Calculated properties

| Formula | Symmetry | Functional | Remark | Result |
|---|---|---|---|---|
| ScLaBiFeO6 | R3 | PBEsol | not the ground state | unit cell volume (hexagonal axes, Z = 3) 382.7 Å³ |
| R-Nb2O5 | - | PBEsol | - | cell volume 194.6 Å³; number of formula units Z 2 |
| rhodium aluminum silicide (Rh3Al3Si) | R-3m | PBEsol | - | unit cell volume (hexagonal axes) 301.4 Å³; number of formula units Z 3 |
| strontium gallium iodide (SrGa2I4) | Cmmm | r2SCAN+rVV10 | - | unit cell volume (14 atoms) 549.9 Å³ |
| Nb3W3Ge2Si | P-62m | r2SCAN | - | volume of the conventional unit cell (Z = 1) 141.9 Å³ |
| rubidium lithium thorium oxide (Rb2Li2ThO4) | C2/m | LDA | - | unit cell volume (18 atoms) 273.4 Å³ |
| CuSnBi | Fddd | PBEsol | - | unit cell volume (Z = 16) 1054 Å³ |
| Zn7S5Se2 | I-4m2 | PET-MAD-S 1.6+D3(BJ) (machine-learned potential) | - | volume of the unit cell (28 atoms) 563.5 Å³ |
| hafnium aluminum germanide (HfAlGe) | Cmcm | PET-OMat-S (machine-learned potential) | - | unit cell volume 216.6 Å³; number of formula units Z 4 |
| SrCu4Sn2 | I4/mcm | HSE06 | - | unit cell volume 529.4 Å³; number of atoms in the cell 28 |
| W2RuNi | P4/mmm | SCAN | - | cell volume (Z = 1) 54.80 Å³ |
| lutetium yttrium sulfide (LuYS3) | Pnma | r2SCAN+rVV10 | - | unit-cell volume (20 atoms) 449.0 Å³ |
| Ru-Ir-Ni compound Ru2IrNi | P2/m | LAK | - | unit cell volume 54.36 Å³; number of atoms in the cell 4; volume per atom 13.59 Å³ |
| AsTeSe | C2/m | HSE06+D3 | - | cell volume V 310.6 Å³; number of formula units Z 4 |
| Pt-Cd-Zn-Sn compound Pt3Cd3ZnSn | Pmm2 | PET-OMat-S (machine-learned potential) | - | unit cell volume (8 atoms) 146.4 Å³; volume per atom 18.30 Å³ |
| platinum copper germanide (Pt4Cu3Ge) | I4/mmm | r2SCAN | - | cell volume 219.7 Å³; number of atoms in the cell 16 |